First-principles data

| compound | symmetry | expt. | method | remark | result |
|---|---|---|---|---|---|
| barium chromium sulfide (BaCr6S8) | R-3 | - | r²SCAN | - | ΔE_hull 16 meV atom⁻¹; cohesive energy 4.26 eV/atom; theoretical density 3.99 g cm⁻³ |
| CeMgS3 | P21/m | - | r²SCAN | - | ΔE_hull 74 meV atom⁻¹; cohesive energy 4.75 eV/atom; theoretical density 4.06 g cm⁻³ |
| NaLiHgBr4 | Imma | - | r²SCAN+rVV10 | - | ΔE_hull 34 meV atom⁻¹; cohesive energy 2.55 eV/atom; theoretical density 4.72 g cm⁻³; formation enthalpy with spin-orbit coupling -1.205 eV/atom |
| Mo4GaLi2Cs3O16 | I-42d | - | r²SCAN | - | ΔE_hull 2 meV atom⁻¹; cohesive energy 5.18 eV/atom; theoretical density 4.11 g cm⁻³ |
| CuLuB5O10 | Ibam | - | r²SCAN+U | - | ΔE_hull 20 meV atom⁻¹; theoretical density 4.56 g cm⁻³ |
| calcium nickel chloride (Ca3NiCl8) | R-3m | - | r²SCAN+U+rVV10 | - | ΔE_hull 61 meV atom⁻¹; theoretical density 2.50 g cm⁻³ |
| scandium gallium oxide (ScGaO3) | R-3 | - | r²SCAN | - | ΔE_hull 56 meV atom⁻¹; cohesive energy 5.99 eV/atom; theoretical density 5.08 g cm⁻³ |
| barium silver plutonium oxide (BaAgPuO5) | C2/c | - | r²SCAN | - | ΔE_hull 63 meV atom⁻¹; cohesive energy 5.04 eV/atom; theoretical density 6.73 g cm⁻³; formation enthalpy with spin-orbit coupling -2.313 eV/atom |
| Rb4La3YS8 | R-3m | - | r²SCAN+rVV10 | - | ΔE_hull 8 meV atom⁻¹; cohesive energy 4.99 eV/atom; theoretical density 3.88 g cm⁻³ |
| PdClF2 | P1 | - | r²SCAN | - | ΔE_hull 47 meV atom⁻¹; cohesive energy 2.93 eV/atom; theoretical density 4.79 g cm⁻³ |
| potassium strontium protactinium oxide (K2SrPa2O7) | I4/mmm | - | r²SCAN | - | ΔE_hull 49 meV atom⁻¹; cohesive energy 6.28 eV/atom; theoretical density 5.75 g cm⁻³; formation enthalpy with spin-orbit coupling -3.282 eV/atom |
| BiCu3O2(SeO3)2Cl | Pmmn | density 5.42 g/cm³ (francisite, calculated from X-ray cell) | r²SCAN+U+rVV10 | - | ΔE_hull 0.0 meV atom⁻¹; theoretical density 5.48 g cm⁻³; formation enthalpy with spin-orbit coupling -0.969 eV/atom |
| Y3CuSiSe7 | P63 | density 5.565 g/cm³ (hexagonal, calculated from X-ray cell) | r²SCAN | - | ΔE_hull 0.0 meV atom⁻¹; cohesive energy 4.75 eV/atom; theoretical density 5.45 g cm⁻³ |
| intermetallic Sr12Zn6Al | Im-3 | - | r²SCAN | - | ΔE_hull 35 meV atom⁻¹; cohesive energy 1.91 eV/atom; theoretical density 3.48 g cm⁻³ |
| Na3TbY2Te6 | C2/m | - | r²SCAN+rVV10 | 4f levels left out | ΔE_hull 0.0 meV atom⁻¹; theoretical density 5.21 g cm⁻³; formation enthalpy with spin-orbit coupling -1.563 eV/atom |
| potassium ruthenium bromide (K3Ru2Br9) | P63/m | - | r²SCAN+rVV10 | - | ΔE_hull 0.0 meV atom⁻¹; cohesive energy 3.20 eV/atom; theoretical density 4.29 g cm⁻³ |
| PtPTe | Pbcn | - | r²SCAN+rVV10 | - | ΔE_hull 196 meV atom⁻¹; cohesive energy 4.47 eV/atom; theoretical density 8.60 g cm⁻³; formation enthalpy with spin-orbit coupling -0.388 eV/atom |
| C30H48O | P1 | - | r²SCAN+rVV10 | - | ΔE_hull 82 meV atom⁻¹; cohesive energy 4.53 eV/atom; theoretical density 1.21 g cm⁻³ |
| K2Zn(H2P2O7)2·2H2O | P-1 | - | r²SCAN | - | ΔE_hull 0.0 meV atom⁻¹; cohesive energy 4.48 eV/atom; theoretical density 2.48 g cm⁻³ |
| calcium molybdenum oxide (Ca3MoO6) | C2/m | - | r²SCAN | - | ΔE_hull 44 meV atom⁻¹; cohesive energy 5.79 eV/atom; theoretical density 3.98 g cm⁻³ |
| potassium terbium scandium sulfide (K3Tb2ScS6) | C2/m | - | r²SCAN+rVV10 | 4f levels left out | ΔE_hull 9 meV atom⁻¹; theoretical density 3.77 g cm⁻³ |
| francium cobalt oxide (FrCo3O6) | C2/m | - | r²SCAN+U | - | ΔE_hull 0.0 meV atom⁻¹; theoretical density 5.56 g cm⁻³; formation enthalpy with spin-orbit coupling -1.219 eV/atom |
| neodymium tungsten oxide (Nd2WO6) | C2/c | density 7.55 g/cm³ (monoclinic, scheelite-related, single crystal, X-ray density, X-ray diffraction), formation enthalpy -2831 kJ/mol | r²SCAN | 4f levels left out | ΔE_hull 0.0 meV atom⁻¹; theoretical density 7.48 g cm⁻³; formation enthalpy with spin-orbit coupling -3.207 eV/atom |
| K2CrCl3F | Immm | - | r²SCAN+U | - | ΔE_hull 5 meV atom⁻¹; theoretical density 2.57 g cm⁻³ |